cubic NbMnIrAl in F-43m, #216, (110) surface plane, 6.4 Å film by DFT-PBEsol → mean density of states in a window of roughly ±0.2 eV centred on E_F 0.687 states/eV per atom, spin polarisation in the vicinity of the Fermi level -21.78 %, maximum local spin moment 3.053 Bohr magnetons
orthorhombic GdPS in Pnma, #62 by DFT-r2SCAN → VB1–VB2 splitting in the spin channel of the VBM 0.00 eV
Ca2BiF in P21/c by DFT-HSE06 → ion-clamped dielectric constant 7.50, real part of the refractive index 2.74, linear birefringence 0.160, sub-bandgap reflectance 0.216, α_e 16.9 Å³ per formula unit
orthorhombic W3VCN in Imm2, #44, -1.5% biaxial strain in the (010) plane by PBEsol+DMFT → largest screened d-shell local moment in the paramagnetic phase 0.167 Bohr magnetons, maximum short-time (τ = 0) d-shell moment 1.780 Bohr magnetons, quasi-particle mass in units of the bare band mass 1.107
rhombohedral LiMgZnNb4N7 in R3m, #160 by DFT-r2SCAN → second-largest principal plasma energy ħω_p as a fraction of the largest 1, solar absorptivity of a planar surface 55 %, visible light transmission (VLT) at 10 nm film thickness 41 %, −ε_1/ε_2 at 633 nm 0.00, reflectance at 633 nm 30 %, polarization contrast in reflectance at 633 nm 11 points
trigonal SrBr2·6H2O in P321, #150 by r2SCAN+rVV10 and r2SCAN → vibrational frequency with the highest IR intensity 3524 cm^-1, intensity of the strongest infrared line 5646 km/mol, infrared intensity sum 16882 km/mol, highest polar longitudinal optical phonon frequency 3666 cm^-1
cubic ZnO2 in Pa-3, #205, +3% uniaxial strain along [110] by HSE06+BSE → binding energy E_b of the lowest-energy direct exciton 1.292 eV, lowest dipole-allowed exciton energy 3.175 eV, reflectance at 589 nm 10.37 %, real refractive index (589 nm) 1.950
hexagonal NbIrGa in P-6m2, #187 by DFT-r2SCAN → ΔE_f -0.6 eV/atom
Fe2ZrO5 in Cmcm by r2SCAN+U → energy above the hull (EAH) 72 meV/atom, density 4.73 g/cm3
tetragonal Ti5S4 in I4/m, #87 by MS1 → mean density of states in a window of roughly ±0.2 eV centred on E_F 0.760 states/eV per atom
beta-Si3N4, Ge substituting for Si paired with Al substituting for Si by DFT-r2SCAN → lowest energy found relative to the nearest-neighbour configuration for defects 3.89 Å apart in charge state -1 -0.09 eV
SrBi2O6 in P-31m by HSE06 with spin-orbit coupling → E_g,dir − E_g (HSE06+SOC) 0.13 eV, HSE06 band gap reduction due to spin-orbit coupling -0.04 eV
tetragonal Ag4In3 in I4/mmm, #139 by DFT-r2SCAN → hyperbolic bandwidth 0.00 eV, average interband dielectric loss factor ε″ over the 800–2500 nm band 52
TaNbO5 in Cc, electrons by HSE06+SOC → thermoelectric power at room temperature and a carrier density of 1e+18 cm⁻³ -540 uV/K, thermoelectric power at room temperature and a carrier density of 1e+19 cm⁻³ -343 uV/K, thermoelectric power at room temperature and a carrier density of 1e+20 cm⁻³ -160 uV/K, thermoelectric power at room temperature and a carrier density of 1e+21 cm⁻³ -52 uV/K
orthorhombic Cs2ZrO3 in Cmcm, #63 by DFT-r2SCAN → energy above the hull (EAH) 0.0 meV/atom, cohesive energy E_c 5.26 eV/atom, density 5.15 g/cm3 [lab value: density 5.2 g/cm³ (orthorhombic, theoretical (X-ray) density)]
cubic Mg3CoNi2 in Fd-3m, #227 by DFT-r2SCAN → saturation magnetisation μ_0M_s 0.32 T, spin polarisation at the Fermi level -32 %
Ti4SiP in P4/mcc by DFT-r2SCAN → ΔE_f -0.9 eV/atom
monoclinic Rb2Bi2S3F2 in C2/m, #12 by r2SCAN shifted to the HSE06 gap+SOC → calculated energy difference ΔE (absorption onset minus band gap) 0.03 eV, energy at which direct absorption first reaches 10 per micrometre 2.12 eV, limiting efficiency of a 0.5-micrometre-thick solar cell based on the direct absorption spectrum 31.7 %
monoclinic CeAs5 in P21/m, #11 by PBEsol+SOC → mean density of states in a window of roughly ±0.4 eV centred on E_F 1.452 states/eV per atom, maximum local spin moment 0.355 Bohr magnetons, magnitude of the largest atomic orbital magnetic moment 0.367 Bohr magnetons
triclinic NaTbP2S6 in P-1, #2 by DFT-r2SCAN → mean Bader charge on sodium atoms 0.89 e, mean Bader charge on terbium atoms 1.99 e, mean Bader charge on phosphorus atoms 1.37 e, mean Bader charge on sulfur atoms -0.94 e
tetragonal Mn2FeIn in P4/mmm, #123 by WC → mean density of states in a window of roughly ±0.2 eV centred on E_F 1.037 states/eV per atom, Fermi-surface average of v_F 2.286 10⁵ m/s, spin polarisation in the vicinity of the Fermi level 18.60 %, maximum local spin moment 2.649 Bohr magnetons
orthorhombic Sr6CaSn3N2 in Cmmm, #65 by DFT-r2SCAN → elastic modulus c11 90.1 GPa, elastic modulus c12 22.1 GPa, elastic modulus c13 17.2 GPa, elastic modulus c22 67.6 GPa, elastic modulus c23 23.7 GPa, elastic modulus c33 92.7 GPa
monoclinic SrYAgS3 in C2/m, #12 by r2SCAN shifted to the HSE06 gap → calculated energy difference ΔE (absorption onset minus band gap) 0.86 eV, energy at which direct absorption first reaches 10 per micrometre 3.60 eV, absorption coefficient at 589 nm from direct transitions 0.11 per μm, limiting efficiency of a 0.5-micrometre-thick solar cell based on the direct absorption spectrum 9.5 %
rhombohedral ordered ZnSe0.25Te0.75 in R3m, #160 by PBEsol+U → harmonic average of the effective mass of holes over crystal directions 0.195 m_e